Computed values

With r²SCAN+rVV10, we obtain for Cs3Hg2Br7 in Cmmm an E above hull of 14 meV/atom, a cohesive energy of 2.50 eV atom⁻¹, a density of 5.33 g/cm^3 and a ΔEf with SOC of -1.315 eV atom⁻¹.
Calculations on Cs2Sr2BiSb in P4mm, #99 with r²SCAN+rVV10 yield an E above hull of 0.0 meV/atom, a cohesive energy of 2.75 eV atom⁻¹, a density of 4.44 g/cm^3 and a ΔEf with SOC of -0.948 eV atom⁻¹.
With r²SCAN, we obtain for RbTlCr2O8 in P-3 an E above hull of 1 meV/atom, a cohesive energy of 4.40 eV atom⁻¹, a density of 4.39 g/cm^3 and a ΔEf with SOC of -1.679 eV atom⁻¹.
Calculations on Ba4As2Te in I41/amd with r²SCAN+rVV10 yield an E above hull of 77 meV/atom, a cohesive energy of 4.00 eV atom⁻¹, a density of 4.59 g/cm^3 and a ΔEf with SOC of -1.493 eV atom⁻¹.
Calculations on α-quartz-type FePO4 in P3121 with r²SCAN+U yield an E above hull of 16 meV/atom and a density of 3.02 g/cm^3. Measurements on it find a density of 3.05 g/cm³ (α, trigonal, 298 K, average of several determinations, X-ray crystal structure).
Calculations on RbAs4F13 in I-4 with r²SCAN yield an E above hull of 0.0 meV/atom, a cohesive energy of 3.71 eV atom⁻¹ and a density of 3.62 g/cm^3.
Calculations on Ba2SrBi6Ta6O27 in Immm, #71 with r²SCAN yield an E above hull of 19 meV/atom, a cohesive energy of 5.99 eV atom⁻¹, a density of 9.08 g/cm^3 and a ΔEf with SOC of -2.494 eV atom⁻¹.
With r²SCAN+U+rVV10, we obtain for TlCu2RuCl8 in P-1, #2 an E above hull of 47 meV/atom, a density of 4.15 g/cm^3 and a ΔEf with SOC of -0.776 eV atom⁻¹.
Calculations on Li2VWO6 in P1, #1 with r²SCAN+U yield an E above hull of 34 meV/atom and a density of 5.79 g/cm^3.
With r²SCAN+rVV10, we obtain for CsLiSeCl6 in P312 an E above hull of 76 meV/atom, a cohesive energy of 2.71 eV atom⁻¹ and a density of 2.60 g/cm^3.
With r²SCAN+U, we obtain for Cu2NiO3 in Pmmn, #59 an E above hull of 47 meV/atom and a density of 6.59 g/cm^3.
Calculations on C14H10CdN12S2 in C2/c with r²SCAN+rVV10 yield an E above hull of 268 meV/atom, a cohesive energy of 4.96 eV atom⁻¹ and a density of 1.88 g/cm^3.